Computed values

crystal, symmetry, method, remark, result
PrCoGe3, I4mm, r²SCAN, -, interband part of Im ε(ω) at a photon energy of 3 eV 16; interband part of Im ε(ω) at a photon energy of 5 eV 11
crystalline W3AlN4 on amorphous Al2O3 with 7 O/nm² between them, -, r2SCAN with HSE06 band edges, a learned potential made the glass; doubtful, p-type Schottky barrier 2.927 eV
P63/mmc AuSn(10-10) on R-3m LaCuO2(11-20), -, r2SCAN+rVV10, -, closest atomic contact across the interface 2.16 angstrom; interface dipole 1.45 eV
HgGeTeO6, "P312, trigonal", r²SCAN, -, electron effective mass m* 0.23 m0